| Formula | Symmetry | Theory | Result |
|---|---|---|---|
| cubic CaTiO3 | Pm-3m | PBE | volume of the unit cell 58.72 Å³; number of formula units Z 1 |
| rhombohedral ordered LuTe0.5S0.5 | R-3m, no. 166 | PET-OMat-S (machine-learned potential) | volume of the unit cell (hexagonal axes) 280.7 Å³; number of atoms in the cell 12; volume per atom 23.39 Å³ |